DFT results

With r2SCAN, we obtain for AgCuCoLa2 (P2_1/m, monoclinic) a modulus of elasticity in shear of 19.1 GPa, a tensile modulus of 51.2 GPa, a Poisson's ratio σ of 0.34, a mass density of 7.13 g/cc, a bulk modulus of 51.7 GPa and a universal elastic anisotropy index of 0.39.

Calculations on AsSe2 (P21) with AMSET without the carriers' screening of phonons (r2SCAN's bands fitted to HSE06's, with spin-orbit coupling) yield an AMSET-calculated hole mobility μh at 600 K of 7 cm2/V·s, a p-type PF_max (AMSET, 600 K) of 9.1 μW/(cm K²), a thermoelectric power from AMSET for 10¹⁹ holes/cm³ at 600 K of 482 μV/K, a peak p-type ZT at 600 K with an assumed lattice thermal conductivity of 0.47, an AMSET hole mobility along the second-best axis at 600 K of 8 cm2/V·s and a polar optical phonon scattering rate of holes in the pure crystal at 600 K of 162.3 per ps.

With r2SCAN+D4, we obtain for C7H9N (Fdd2, orthorhombic) (remark: doubtful) an electron effective mass m* of 2.75 m_e.

Calculations on the (101) surface of Sr2ZnSi2O7 (P-421m) (ending in O (out of SiO3) over Sr, SiO2 (out of SiO3) and ZnO) with r2SCAN yield an energy of occupied surface states above the valence band maximum of 0.33 eV, an unoccupied surface-state depth (Ec − Ess) of 0.11 eV and a mean in-plane tensile surface stress of 0.1 N/m.

With r2SCAN, we obtain for MgZnAl (P-62m) a number of 3d electrons per zinc atom in filled states of 9.9, an occupied Zn 3d band center relative to the Fermi level of -7.82 eV, a number of 3p electrons per aluminum atom in filled states of 3.1 and an occupied Al 3p band center relative to the Fermi level of -3.39 eV.

With HSE06, we obtain for UNd2K2S6 (C2/m, monoclinic) (remark: 4f levels left out) a theoretical electronic band gap of 2.65 eV.

With r2SCAN, we obtain for Ga4Sc3La (Pmma, orthorhombic) an EFG Vzz (La) of 7.98 ×10²¹ V/m², an EFG asymmetry parameter η at the La site of 0.33, an absolute value of the nuclear quadrupole coupling constant of lanthanum of 39.8 MHz and a highest NQR transition frequency for La of 8.43 MHz.

Calculations on Zn2Cd3SeTe4 (Cm, monoclinic) with PBEsol yield a lattice parameter a of 7.629 Å, a unit-cell edge length b of 4.419 Å, a c lattice constant of 18.24 Å, a mass density of 5.766 g/cc, a mean distance to the closest neighbouring atom of 2.652 Å and an avg. distance from Te to its 4 NNs of 2.718 Å.

Calculations on PuAc2Tl3Se6 (C2/m, monoclinic) with r2SCAN+rVV10 yield a ΔEf of -1.55 eV/atom.

With PBEsol, we obtain for Rh2Zr4N(311) surface (Fd-3m, cubic) an E_surf of 2.20 J/m².

Calculations on Hf2LaN3 (P-3m1, trigonal) with r2SCAN yield a light transmittance τv of a 10 nm layer of 72 %, a width of the energy range where the principal components of Re ε differ in sign of 0.00 eV and an average interband contribution to Im(ε) in the 800–2500 nm range of 32.

With r2SCAN with HSE06 band edges, we obtain for an oxygen interstitial in AlIn3O6 (R-3, rhombohedral) (remark: further charges may be stable) a number of unpaired electrons in the +1 charge state of 1, a number of unpaired electrons in the 0 charge state of 0.00 and a number of unpaired electrons in the -2 charge state of 0.00.

With r2SCAN, we obtain for In2AuPtSr (P4/nmm, tetragonal) a mean Sr Bader volume of 20.1 Å3, a mean Pt Bader volume of 30.8 Å3, a mean Au Bader volume of 27.8 Å3 and a mean In Bader volume of 21.4 Å3.

With rev-vdW-DF2, we obtain for a substitutional tungsten impurity at the yttrium site in yttrium hexaboride (Pm-3m, cubic) (1 in every 4 substituted) (remark: doubtful: it includes the strain energy of another functional's geometry) a substitution energy E_sub of 5.89 eV.

Calculations on a strontium-on-scandium antisite defect in ScSr3P3 (P2_1/c, monoclinic) with r2SCAN+rVV10 with HSE06 band edges (remark: further charges may be stable) yield a trap level Et − Ev (3+/1-) of 0.58 eV and a trap depth Ec − Et (3+/1-) of 1.77 eV.

Calculations on Ir3RuCa2Ge4 (P-4m2, tetragonal) with r2SCAN yield a B0 of 145 GPa.

Calculations on C16H17NO2 (P-1, triclinic) with r2SCAN+rVV10 yield a hull distance of 139 meV per atom, a cohesive energy of the solid of 4.99 eV/atom and a mass density of 1.39 g/cc.

With r2SCAN, we obtain for KGdS2O8 (P-1, triclinic) an average QTAIM charge of K of 0.90 e, an average QTAIM charge of Gd of 2.34 e, an average QTAIM charge of S of 4.10 e and an average QTAIM charge of O of -1.43 e.

Calculations on CaPdGa2Al (Imm2) with r2SCAN yield a lightness in the CIE L*a*b* color space of 84, an a* (CIELAB colour) of -4, a b* (CIELAB color) of 14 and a CIELAB chroma C* of 14.

With r2SCAN, we obtain for Sn3CoMn2 (Cmmm, orthorhombic) an average volume per atom of 19.3 A^3/atom.

With r2SCAN+DMFT at 600 K with a fixed double counting, paramagnetic, we obtain for Mn2Nb Laves phase (double counting: fixed, kelvin: 600) an energy gap from paramagnetic DMFT of 0.0 eV.

With r2SCAN, we obtain for ZrPtBa2O6 (Fm-3m, cubic) a slope of Eg versus pressure of 26.5 meV/GPa, a theoretical band gap volume deformation potential of -4.62 eV, a theoretical volume deformation potential of the minimum direct band gap of -4.61 eV and a bulk modulus of 174 GPa.

With r2SCAN with HSE06 band edges, we obtain for InAlP2(001) contacted by YIr (remark: this method failed its lab check) an n-type Schottky barrier of 0.84 eV and a p-type Schottky barrier of 1.39 eV.

With r2SCAN+SOC, we obtain for Ni9MgSb2 (P4/mmm, tetragonal) a magnetization due to electron spin of 0.07 T.